When SrSn2Sb in P4/mmm is calculated with r2SCAN+rVV10 (remark: metallic, and in good metals electrons carry most of the heat), the K/G is 2.28, the longitudinal sound velocity v_L is 3.40 km s⁻¹, the sound velocity v_T (shear mode) is 1.78 km s⁻¹, the Debye velocity is 2.00 km s⁻¹, the Debye temp. is 195 K and the amorphous limit of the lattice thermal conductivity is 0.42 W/mK. We ran r²SCAN on Sr2LaCu4O8 in Cmmm and found that its minimum Cu–O interatomic distance is 1.80 Å, its minimum La–O interatomic distance is 2.50 Å and its minimum Sr–O interatomic distance is 2.73 Å. We ran r2SCAN and r2SCAN+rVV10 on Sr2MgAsP in Cmc2_1 and found that its high-frequency dielectric constant is 7.16, its ionic dielectric constant ε_ion is 6.39, its optical refractive index is 2.68, its birefringence is 0.064, its reflectivity below the band gap is 0.208 and its electronic polarizability is 22.2 Å³ per formula unit. When the (100) surface of Cd3Zn2TeSe4 in Imm2 is calculated with r2SCAN+rVV10, the specific surface energy is 0.43 J/m^2. When Y6SiTe3Se2 in C2/m is calculated with PBEsol, the mean atomic volume is 25.8 Å3/atom. When the (01-2) surface of CdSnGeAsP in P1 (ending in As over P) is calculated with r²SCAN, the electron work function is 5.16 eV. When Cs2TaOCl5 in I4mm is calculated with PBEsol, the mean atomic volume is 29.2 Å3/atom. When Pt9AuSn2 in P4/mmm is calculated with r²SCAN, the ω_p is 4.06 eV, the RMS Fermi velocity is 3.53 ×10⁵ m/s, the ρ·λ is 11.8 ×10⁻¹⁶ Ω m², the plasma frequency along the direction where it is lowest is 3.34 eV, the maximum plasma energy ħω_p is 4.37 eV and the ρλ product along the best axis is 10.5 ×10⁻¹⁶ Ω m². When V4OF11 in P1 is calculated with r2SCAN+U, the average electron effective mass is 14.00 m₀. We ran r²SCAN on Na2Ru2O7 in C2/m and found that its mean atomic volume is 15.2 Å3/atom. When Ag3Zr2F14 in P-1 is calculated with r²SCAN, the incompressibility is 37 GPa. When a (001) slab of TiNb2Ru6Al3 in Immm (19.4 Å film) is calculated with HSE06 (remark: doubtful: it includes the strain energy of another functional's geometry), the specific surface energy is 2.83 J/m^2.